First-principles data

## Au4Ag7Sb (space group C2/m)
r²SCAN+D3(BJ) results
volume of the unit cell (24 atoms): 423.0 Å³

## La3CoO (space group Pm-3m)
DFT-r2SCAN results
volume of the unit cell (5 atoms): 125.1 Å³

## orthorhombic ZnFeMg14 (space group Amm2)
DFT-r2SCAN results
volume of the unit cell: 672.0 Å³
number of atoms in the cell: 32

## YPt3Al2 (space group P63/mmc)
DFT-r2SCAN results
volume of the unit cell (Z = 2): 204.8 Å³
volume per atom: 17.07 Å³